compound	symmetry	theory	formation energy relative to the convex hull [meV per atom]	cohesive energy per atom [eV/atom]	mass density [g cm⁻³]
C7H6AgClO3	C2/c, monoclinic	r2SCAN+rVV10	238	4.87	2.41